According to HSE06 hybrid DFT, a W dopant on a Si site in Si40N40O20 glass (at.%) (remark: this method missed its lab check in oxides; a learned potential made the glass; often inside a band) has a std. dev. over sites, vertical level vs. VBM, +1 → +2 of 0.32 eV.
At the HSE06 hybrid DFT level, the B interstitial in Zr18.18Al18.18O63.64 glass (at.%) (remark: this method missed its lab check; a learned potential made the glass; only 2 of 6 sites gave a value) shows a std. dev. over sites, vertical level vs. VBM, +2 → +1 of 0.22 eV.
According to HSE06 hybrid DFT, holes trapped by the film itself in Sc40O60 glass (at.%) (remark: this method missed its lab check; a learned potential made the glass) has a std. dev. over sites, vertical level vs. VBM, +1 → 0 of 0.29 eV.
According to HSE06 hybrid DFT, Pd on In's site in amorphous InGaZnO4 (remark: this method missed its lab check; a learned potential made the glass; often inside a band) has a std. dev. over sites, vertical level vs. VBM, 0 → +1 of 0.12 eV and a std. dev. over sites, vertical level vs. VBM, 0 → -1 of 0.29 eV.
According to HSE06 hybrid DFT, Pt on Ga's site in amorphous Ga2O3 (remark: this method missed its lab check; a learned potential made the glass; often inside a band) has a std. dev. over sites, vertical level vs. VBM, 0 → -1 of 0.35 eV and a std. dev. over sites, vertical level vs. VBM, -2 → -3 of 0.70 eV.
At the HSE06 hybrid DFT level, a W dopant on a Si site in Si33.33O66.67 glass (at.%) (remark: this method missed its lab check; a learned potential made the glass; HSE06 spreads holes too much in silica) shows a std. dev. over sites, vertical level vs. VBM, +2 → +1 of 0.48 eV, a std. dev. over sites, vertical level vs. VBM, +1 → +2 of 0.56 eV, a std. dev. over sites, vertical level vs. VBM, +1 → 0 of 0.44 eV, a std. dev. over sites, vertical level vs. VBM, 0 → +1 of 0.28 eV and a std. dev. over sites, vertical level vs. VBM, -1 → 0 of 0.62 eV.
According to HSE06 hybrid DFT, N on O's site in amorphous Hf2Si2O5N2 (remark: this method missed its lab check in oxides; a learned potential made the glass; only 2 of 6 sites gave a value) has a std. dev. over sites, vertical level vs. VBM, -1 → 0 of 0.42 eV.
At the HSE06 hybrid DFT level, N on O's site in amorphous La2Si2O7 (remark: this method missed its lab check; a learned potential made the glass) shows a std. dev. over sites, vertical level vs. VBM, 0 → +1 of 0.17 eV, a std. dev. over sites, vertical level vs. VBM, 0 → -1 of 0.22 eV and a std. dev. over sites, vertical level vs. VBM, -1 → 0 of 0.41 eV.